First-principles data

AMSET without the carriers' screening of phonons (r2SCAN's bands fitted to HSE06's, with spin-orbit coupling) predicts that Cd2S4Si (I-4, No. 82) (temperature: 600, bands: hse06, carriers: electrons, doping: 19) has an AMSET thermopower at n = 10¹⁹ cm⁻³ and T = 600 K of -225 μV/K, a peak n-type thermoelectric power factor S²σ at 600 K from AMSET of 2.9 μW/(cm K²), a peak n-type thermoelectric power factor S²σ at 600 K along the most favorable axis, from AMSET of 3.1 μW/(cm K²), a ratio of the maximum n-type power factor along the best axis to the worst-axis power factor at the same carrier concentration (AMSET, 600 K) of 1.2 and a peak n-type ZT at 600 K with an assumed lattice thermal conductivity of 0.15.

r2SCAN+rVV10 shifted to the HSE06 gap predicts that AgSe2Y (R-3m, No. 166) has a theoretical absorption edge offset above E_g of 0.92 eV, a lowest photon energy with direct absorption coefficient α_dir ≥ 10 μm⁻¹ of 3.55 eV, a linear absorption coefficient (direct transitions, 589 nm) of 0.00 per μm and an ideal PCE at 0.5 μm absorber thickness (direct transitions only) of 2.4 %.

r2SCAN predicts that Y2GeSi (P21/m) has a V/N of 22.2 Å^3/atom.

r2SCAN gives Pd2PtSe4 (Imma, No. 74) a bandwidth of hyperbolic dispersion of 0.00 eV and an average imaginary part of the interband relative permittivity (800–2500 nm) of 29.

r2SCAN predicts that BaGe2SrZn2 (P-3m1, No. 164) has a per-atom electron population of the occupied Ge(4p) states of 4.2 and a germanium 4p band centre (filled states only, Fermi level at zero) of -1.92 eV.

r2SCAN predicts that Al5Pd2Zr (I4/mmm, No. 139) has a minimum palladium–aluminum bond distance d_min of 2.52 Å and a minimum zirconium–aluminum bond distance d_min of 2.90 Å.

r2SCAN gives Ge6Pd4Sc5 (Immm, No. 71) an interband contribution to ε_2 at 0.5 eV of 33, an interband contribution to ε_2 at 0.75 eV of 29, an interband contribution to ε_2 at 1 eV of 20, an interband contribution to ε_2 at 1.25 eV of 18, an interband contribution to ε_2 at 1.5 eV of 20 and an interband contribution to ε_2 at 2 eV of 22.

r2SCAN+rVV10 gives ClHgInS (R3m, No. 160) a theoretical minimum direct band gap of 1.62 eV and a theoretical SOC-corrected band gap of 1.29 eV.

r2SCAN+rVV10, from the Fermi surface gives Li3S8Sn3 (R-3m, No. 166) a mean plasma frequency of 1.02 eV.

r2SCAN gives HgPdSm (P-62m, No. 189) a CIE L* of 75, a CIELAB a* of 1, a CIELAB b* (+ yellow, − blue) of 4 and a C* of 4.

r2SCAN predicts that AgGaSr4 (P4/mmm, No. 123) has a bulk resistivity times mean free path along the axis where the product is largest of 111 ×10⁻¹⁶ Ω m².

HSE06 gives Pb3Se2Te (C2/c) a theoretical E_gap of 0.93 eV.